DFT results

formula & space group & case & functional & remark & result \\
\hline
PtTiF6 (platinum titanium fluoride) & C2/m & - & r²SCAN+rVV10 & - & m*_e (∥ layers) 1.6 m_e; m_e* (DOS) 6.2 m_e; conduction-band effective DOS at room temperature 3.8e+20 cm^-3; energy distance from the lowest conduction band to the next 0.35 eV; effective mass of holes 8.7 m_e; in-plane m_h* 17 m_e \\
Ba3MgPtO6 (barium magnesium platinum oxide) & R-3c & - & r²SCAN & - & C11 186 GPa; C12 82.4 GPa; C13 56.2 GPa; C33 221 GPa; C44 42.1 GPa; C14 3.5 GPa \\
FeSc2PuO8 (iron scandium plutonium oxide) & Cmmm & - & r²SCAN+U & - & E above hull 66 meV/atom; crystal density 5.92 g/cm3; heat of formation with spin-orbit effects included -2.907 eV/atom \\
Mn3Pt intermetallic & Pmmn & - & r²SCAN & - & maximum ρλ over the transport axes 58.9 ×10⁻¹⁶ Ω m² \\
SnCd6Se5Te2 & R3m & - & PET-MAD-S 1.6 (machine-learned potential) & - & atomic volume 31.6 A^3/atom \\
RhCu2Zn3 intermetallic & Cmmm & - & r²SCAN & - & avg. Bader charge (Rh) -0.59 e; avg. Bader charge (Cu) -0.11 e; avg. Bader charge (Zn) 0.27 e \\
Sr4AuGa intermetallic & P4/mmm & - & WC & - & enthalpy of formation -0.44 eV/atom \\
Ge2SSe2Te & P3m1 & - & r²SCAN+rVV10 & - & enthalpy of formation -0.12 eV/atom \\
CaZnOS & P63mc & Zn vacancy & DD-RSH-CAM & further charges may be stable & trap level E_t − E_v (−2/−1) 2.42 eV; trap depth E_c − E_t (−2/−1) 2.55 eV \\
KSr2TiTa3Ru8Sn4 & P4/mmm & - & r²SCAN+rVV10 & - & atomic volume 21.5 A^3/atom \\
Ca3Ga2As4 (calcium gallium arsenide) & Pnnm & holes & HSE06 + SOC & - & thermopower at 900 K for a doping level of 1e+18 cm⁻³ 440 μV/K; thermopower at 900 K for a doping level of 1e+19 cm⁻³ 342 μV/K; thermopower at 900 K for a doping level of 1e+20 cm⁻³ 179 μV/K; thermopower at 900 K for a doping level of 1e+21 cm⁻³ 83 μV/K \\
AgHgAsO4 & I-4 & - & PBEsol+D3 & doubtful: it includes the strain energy of another functional's geometry & enthalpy of formation -0.68 eV/atom \\
Rb2Na2Pb4SbAs3 & Cm & +1% equibiaxial strain in (001) & r²SCAN & - & m_h* (harmonic average over directions) 0.413 m_e; energy difference ΔE with respect to the unstrained lattice 0.926 meV/atom; mean in-plane normal stress in the tension-positive convention 0.436 GPa \\
Na2BeSiO4 & P21/c & point defect Va_Be & r²SCAN with HSE06 band edges & - & ZPL position for electron capture by a center of charge -1 3.16 eV; reorganisation energy λ for electron capture by a centre of charge -1 1.45 eV; average phonon energy ⟨ħω⟩ for electron trapping at a defect of charge -1 75 meV; lower-bound Huang-Rhys factor for capture of an electron by the defect with charge -1 19.2; classical barrier for nonradiative electron capture in the -1 charge state 0.51 eV; emission peak energy for radiative electron capture in charge state -1 1.71 eV \\
La2Ir2Cu intermetallic & Immm & - & r²SCAN & - & atomic volume 21.4 A^3/atom \\
TlLaTe2 & R3m & - & PBEsol & - & m_h* (harmonic average over directions) 0.276 m_e; Hill shear modulus 13.88 GPa; polycrystalline Young's modulus (Hill) 36.34 GPa; elastic tensor component C11 47.33 GPa; elastic tensor component C12 21.66 GPa \\